PBEsol gives CoSn (P21/c) a ΔE_f of 0.03 eV atom⁻¹. In the lab, CoSn (P6/mmm) shows a formation enthalpy of -30.1 kJ/mol (298 K).
r2SCAN gives Zn2Co3ReAsS7 (P-43m) a ΔE_f of -0.57 eV atom⁻¹.
PBEsol gives Ag2InGaSe4 (P-3m1) a ΔE_f of -0.24 eV atom⁻¹.
PBEsol gives BeCd2ZnTe4 (R3m) a ΔE_f of -0.32 eV atom⁻¹.